DFT results

triclinic TlNpO$_{3}$(TeO$_{3}$) (space group P1, triclinic) / DFT-r2SCAN / energy above hull: 152 meV/atom / cohesive energy: 4.63 eV/atom / density: 6.45 g/cm³ / formation energy with spin-orbit coupling: -1.773 eV/atom
tetragonal MnCoPd$_{2}$Pt$_{8}$ (space group I4mm, tetragonal) / MACE-MPA-0 (machine-learned potential) (remark: without LO-TO splitting) / top optical phonon: 228 cm⁻¹
rhombohedral Pu$_{2}$BrCl$_{4}$ (space group R$\bar{3}$m, rhombohedral) / r²SCAN+U / band centre from the Fermi level (filled shells, Cl 3p): -5.25 eV
orthorhombic ErZn$_{3}$ (space group Pnma, orthorhombic) / DFT-r2SCAN / nearest neighbours (Zn–Zn): 2.54 Å / nearest neighbours (Er–Zn): 2.94 Å